SrAl2P2 (space group P6_3/mmc, hexagonal) | PBEsol | lowest optical phonon at the zone centre (negative if imaginary) 52.04 cm⁻¹ | mean linear thermal expansion coefficient at 300 K 8.031 10⁻⁶/K | thermal expansion coefficient across the c axis at 300 K 6.599 10⁻⁶/K | thermal expansion coefficient along the c axis at 300 K 10.89 10⁻⁶/K | mean Grüneisen parameter at 300 K 0.999 | heat capacity at constant pressure at 300 K 111.35 J/(mol K)
Na3AsTe4 (space group I-43m, cubic), temperature: 600 | PET-MAD, anharmonic (SCPH), on a structure that the potential relaxed and DFT didn't | vibrational entropy at 600 K by SCPH in a learned potential 511.2 J/(mol K) | temperature from which it is stable by SCPH in a learned potential 0.0 K | anharmonicity σ, without zero-point motion, at 600 K by SCPH in a learned potential 0.45